Computed values

- HfZrIrW₃ in R3m, no. 160: MACE-MPA-0 (machine-learned potential) atomic volume 18.0 Å^3/atom
- amorphous Sb₁₁Te₅₉Se₃₀: r²SCAN+rVV10 (remark: a learned potential made the glass) harmonic phonon specific heat at 500 K 0.220 J/g·K, harmonic phonon specific heat at 600 K 0.220 J/g·K
- NbRu in P4/mmm: r2SCAN ε_1 at 633 nm 9.2, imaginary part of the relative permittivity at 633 nm 26
- AcIrF₇ in P2₁, no. 4: r2SCAN formation energy per atom -2.94 eV/atom
- LaCo₅P₃ in Cmcm, no. 63: r2SCAN shortest Co–P bond length 2.15 Å, shortest La–P bond length 3.08 Å
- Ni2H in P-3m1: r2SCAN (remark: metallic, and in good metals electrons carry most of the heat) B/G 2.58, speed of longitudinal sound waves 6.14 km s⁻¹, shear-wave speed c_s 3.10 km s⁻¹, mean acoustic wave velocity 3.48 km s⁻¹, Debye temperature 525 K, κ_min 1.8 W/(m·K)
- Ti₂Mo₅Co in Pmmm, no. 47: r2SCAN atomic volume 15.1 Å^3/atom
- Ni₂Co₃O₉ in P-1, no. 2: r2SCAN formation energy per atom -1.06 eV/atom
- K₃BiO₄ in P-1, no. 2: r2SCAN C24 1.5 GPa, C25 1.8 GPa, C26 1.7 GPa, C34 3.0 GPa, C35 8.4 GPa, C36 -1.8 GPa
- NaFeO6I in P312: LDA+U (remark: doubtful: it relaxed to a cell whose proportions differ from the given one's by over 8%; without LO-TO splitting) ω_max(Γ) 656 1/cm
- RaSrSTe in R3m: rVV10 atomic volume 37.0 Å^3/atom
- TiV₄Al₅ in P4/mmm, no. 123: r2SCAN atomic volume 14.8 Å^3/atom